Calculated properties

lithium tetrabromogallate (P2₁/c, No. 14); HSE06+D3; volume of the unit cell (24 atoms): 651.6 Å³; volume per atom: 27.15 Å³
CuBrCl₈ (P1̄, No. 2); GGA-PBE; unit cell volume (10 atoms): 378.9 Å³
CaVF5 (C2/c); r²SCAN; cell volume: 404.6 Å³; number of formula units Z: 4
BiAg₂Ca₂Sb (Pmc2₁, No. 26); LDA; unit cell volume (Z = 2): 286.5 Å³
SnAg₂MgSe₄ (I4̄, No. 82); r²SCAN; unit-cell volume: 438.5 Å³; number of atoms in the cell: 16
ordered Hf₀.₅Zr₀.₅O₂ (Cmmm, No. 65); MACE-MPA-0 (machine-learned potential); volume of the conventional unit cell (12 atoms): 156.5 Å³; volume per atom: 13.04 Å³
Ru₇W (Fm3̄m, No. 225); r²SCAN; cell volume (32 atoms): 442.6 Å³; volume per atom: 13.83 Å³
Fe₁₂Pr₂P₇ (P3, No. 143); r²SCAN; unit cell volume (21 atoms): 281.0 Å³